First-principles data

Calculations on Rb$_{2}$ZnSnTe$_{4}$ (I$\bar{4}$2m) with GGA-PBEsol yield a m$_{e}$* of 0.30 m_e.
With r2SCAN meta-GGA, we obtain for Li2AuGe (F-43m) an unscreened Drude plasma energy of 6.84 eV, a lowest plasmon excitation energy of 2.39 eV, an optical transparency window width ΔE above the plasmon of 0.00 eV, a quasi-static Q$_{LSPR}$ (−ε$_{1}$/ε$_{2}$) at 633 nm of 2.7, a solar absorptance of an opaque sample of 31 % and a daylight transmission at 10 nm thickness of 78 %.
With HSE06+D3, we obtain for Ag2CdSiTe4 (I-4) a magnetic moment of 0.0 μB per atom.
Calculations on Nb$_{3}$Se$_{2}$S$_{4}$ (P3m1) with r²SCAN+rVV10 yield a μ_0M_s of 0.16 T and a spin polarization ratio at the Fermi level of -56 %.
Calculations on the (010) surface plane of Pb$_{2}$Re$_{2}$O$_{9}$ (C2/c) with r2SCAN meta-GGA yield a surface energy per unit area of 0.1 J m-2.
With DD-RSH-CAM with spin-orbit coupling, we obtain for Bi$_{4}$As$_{4}$O$_{11}$S (P1) a computed minimum direct energy gap less the fundamental gap with the dielectric-dependent range-separated hybrid DD-RSH-CAM of 0.05 eV.
Calculations on a neutral H monovacancy in Li$_{2}$PtH$_{2}$ (Immm) (under hydrogen-rich conditions) with r2SCAN meta-GGA yield an unrelaxed defect formation energy of 1.53 eV and a ΔM$_{net}$ of 0.0 μ_B.
With r²SCAN+rVV10, we obtain for Hf–La–Ti–O glass (22.4 at.% Hf, 6.5 at.% La, 5.5 at.% Ti and 65.6 at.% O) (remark: a learned potential made the glass; this method failed its lab check; its conductivities tend to be low) a thermal conductivity at 300 K from Allen-Feldman theory of 0.822 W/(m K) and a coefficient of thermal diffusivity at 300 K of 0.334 mm²/s.
With r2SCAN meta-GGA, we obtain for Fe$_{2}$Ni (P$\bar{3}$m1) a crystal density of 8.18 g/cc.
With r2SCAN meta-GGA, we obtain for CaScGa$_{3}$ (Cmcm) a volume per atom of 21 A^3/atom.
With r2SCAN meta-GGA, we obtain for Mn$_{4}$Al$_{3}$ (C2/m) a crystal density of 4.94 g/cc, a decomposition energy (negative if stable) of 112 meV atom⁻¹, a cohesive energy of the solid of 3.56 eV/atom and a total density of states (TDOS) at E$_{F}$ of 0.75 per eV per atom.
Calculations on BaCoNbO$_{5}$ (C2/c) with r²SCAN+U shifted to the HSE06 gap yield an E$_{onset}$ (direct absorption, α = 1/μm) of 2.77 eV, a computed absorption onset relative to the band gap of 0.11 eV, an E$_{onset}$ (direct absorption, α = 10/μm) of 3.35 eV, a direct contribution to the absorption coefficient at 589 nm of 0.00 per μm and an ideal PCE at 0.5 μm absorber thickness (direct transitions only) of 6.5 %.
Calculations on a Schottky pair in MgO (rock-salt) with RPA+ on HSE06's orbitals (remark: not checked against measurements) yield a ΔE$_{f}$ in the infinite-separation limit with full formal charges of 7.00 eV.
With r²SCAN+rVV10, we obtain for Fm-3m Ag(100) on Fm-3m Ba2MgWO6(100) (remark: this method failed a lab check: work of separation) a work of separation per unit area of 0.946 J m-2.
With HSE06 hybrid DFT, we obtain for AsS$_{2}$ (C2/m) an electronic dielectric constant of 11.1, an index of refraction of 3.34, a birefringence Δn of 1.441, a reflectivity below the band gap of 0.290 and an electronic dipole polarizability of 11.9 Å³ per formula unit.
Calculations on copper aluminum disulfide (CuAlS$_{2}$) (P$\bar{4}$m2) with r2SCAN meta-GGA yield a constant-volume specific heat (Cv, 298 K) of 0.558 J/g·K.